Calculated properties

stannite-type Cu2HgSnSe4, Pb at the Cu position, 1 out of 8 by MS0 => calculated E_LUMO − E_HOMO 0.000 eV
BiSbP [P-1] by r2SCAN+rVV10 => ε″ (interband, 0.5 eV) 51, ε″ (interband, 0.75 eV) 34, ε″ (interband, 1 eV) 29, ε″ (interband, 1.25 eV) 31, ε″ (interband, 1.5 eV) 31, ε″ (interband, 2 eV) 28
orthorhombic germanium monotelluride by r2SCAN+rVV10 shifted to the HSE06 gap => static index of refraction (electronic only) 6.87, clamped-ion dielectric permittivity ε(∞) 47.2, RI at 589 nm 4.43, optical birefringence (λ → ∞) 0.506, Δn at 589 nm 0.684, photon energy hν at the 1 per micron onset of direct absorption 0.67 eV [experimental value: GeTe (R3m): refractive index = 6 (polycrystal, 298 K, zero-frequency limit, electronic part only), electronic permittivity = 36 (295 K)]
Ni2CoPb [F-43m], keeping the Ni2CoSn lattice by AM05 => magnetic moment 0.0 μ_B/atom